Formula	Space group	System	Method	Remark	Result
HgZn2Cd2STe4	P1	-	DFT-r2SCAN	-	atomic volume 30.3 Å³/atom
tribarium diantimonide (Ba3Sb2)	P-3m1, no. 164	-	rev-vdW-DF2	-	Voigt–Reuss–Hill shear modulus 12.15 GPa; E_VRH 31.63 GPa; C11 45.59 GPa; C12 23.37 GPa; C13 18.44 GPa
CaAg2SiTe4	I222, no. 23	-	r²SCAN+rVV10	-	bare plasma frequency ωpl 0.53 eV; rms Fermi velocity ⟨v_F²⟩^(1/2) 3.35 ×10⁵ m/s; ρλ 625 ×10⁻¹⁶ Ω m²; minimum plasma energy ħω_p 0.39 eV; largest principal plasma frequency 0.60 eV; electrical resistivity times electron mean free path (ρ·λ) for transport along the best axis 522 ×10⁻¹⁶ Ω m²
Sc5Se4S	I4/m	Cl substituting for Se, 1 in 12	DFT (LDA)	doubtful: it includes the strain energy of another functional's geometry	energy of substitution 0.59 eV
Ca4BiNSe	Cmcm, no. 63	-	r²SCAN+rVV10	-	principal EFG component Vzz at the Bi site -17.0 ×10²¹ V/m²; electric field gradient asymmetry η at the bismuth nucleus 0.17; abs(CQ) for Bi 174 MHz; position of the highest-frequency peak in the bismuth NQR spectrum 28.9 MHz; principal EFG component Vzz at the N site 1.70 ×10²¹ V/m²; electric field gradient asymmetry η at the nitrogen nucleus 0.00
RbInS2	C2/c, no. 15	-	r²SCANh	-	calculated direct gap Eg^dir 3.31 eV
Cs4VTe4	P42/nmc, no. 137	-	r²SCAN+rVV10	-	average Bader charge of Cs 0.77 e; average Bader charge of V 1.20 e; average Bader charge of Te -1.07 e
InAlSe2Te	Cm, no. 8	+1.6% (001) biaxial strain	HSE06+D3(BJ)	-	atomic volume 25.1 Å³/atom
CsNaVF2Br4	I-4m2, no. 119	-	DFT-r2SCAN	-	formation energy -2.05 eV atom⁻¹
CaZnSn2	P4/mmm, no. 123	-	DFT-r2SCAN	-	shear elastic modulus 19.9 GPa; Young modulus 52.7 GPa; Poisson ratio (ν) 0.32; ρ 5.97 g/cm3; bulk modulus (K) 49.6 GPa; universal elastic anisotropy index 0.19
RbSrSb	P4/nmm, no. 129	-	DFT-PBEsol	-	me* 0.21 m0
Ta4NiSi	P4/mcc, no. 124	-	DFT-r2SCAN	-	absorptive part ε2 of the interband dielectric function averaged from 800 to 2500 nm 40
Ba3P2O	Pbam, no. 55	-	r²SCAN+rVV10	-	average Bader charge of Ba 1.34 e; average Bader charge of P -1.28 e; average Bader charge of O -1.45 e
Ba2RuO2Se2	C2/m	at 300 K	DFT-r2SCAN	-	frequency below which phonons contribute 50% of κL in 100 nm grains 63 cm-1; frequency below which phonons contribute 90% of κL in 100 nm grains 325 cm-1
MgCr3O9	Cc, no. 9	-	DFT-HSE06	-	calculated direct gap Eg^dir 2.26 eV
Cu15AuZn4	P4/mmm, no. 123	-	DFT-r2SCAN	-	ε″ (interband, 3 eV) 6.5; ε″ (interband, 5 eV) 6.1